First-principles data

[HISS] GaInAg2Au8 (space group C2/m) (remark: doubtful: it includes the strain energy of another functional's geometry): mixing energy relative to Au4AgGa and Au4AgIn in the Cmmm structure = 2.156 meV atom⁻¹